TaW4Mo5 [P4/mmm, tetragonal] by PET-MAD-S 1.6 (machine-learned potential) -> volume of the conventional unit cell (Z = 1) 160.7 Å³
Zn3HgSSeTe2 [Cm, monoclinic] by HSE06 -> volume of the conventional unit cell 424.8 Å³, number of atoms in the cell 16
Hf6N [R-3, rhombohedral] by r²SCAN -> volume of the conventional unit cell (hexagonal axes, Z = 3) 411.0 Å³
ZnBeO2 [Pna2_1, orthorhombic] by r²SCAN -> volume of the conventional unit cell (Z = 4) 144.6 Å³
sodium sulfide [Pnma, orthorhombic] by HSE06 -> volume of the conventional unit cell 255.2 Å³, number of atoms in the cell 12
stannite-type Cu2CdSiTe4 by r²SCANh -> volume of the conventional unit cell (16 atoms) 446.9 Å³
Y2Ni6Al3Tl [C2/m] by PET-OMat-S (machine-learned potential) -> volume of the conventional unit cell 376.8 Å³, number of atoms in the cell 24
Mg2TlCd [F-43m, cubic] by r²SCAN -> volume of the conventional unit cell 375.6 Å³, number of formula units Z 4